First-principles data

When IrNiSi in Pnma is calculated with DFT-PBE, the total spin moment per formula unit is 0.00 μB.

We ran B3LYP on Li2Ti3Pd2AuInAl2 in P3m1 and found that its total magnetic moment is 0.00 μB per formula unit.

We ran DFT-r2SCAN on Rb<sub>2</sub>MgI<sub>4</sub> in P2<sub>1</sub>/m, No. 11 and found that its net magnetic moment is 0.00 μB per formula unit.

We ran DFT-r2SCAN on KAu<sub>2</sub>Zn<sub>2</sub>Ga in Cmmm, No. 65 and found that its net magnetic moment is 0.00 μB per formula unit.